Simulation summary

Crystal	Symmetry	Case	Method	Adsorption energy of whole H2 by a learned potential, which relaxed the structures [eV]	Energy of H2's fragments side by side by a learned potential, which relaxed the structures [eV]
Y6NiAl2	Immm	(100) surface	PET-MAD	-0.23	-1.30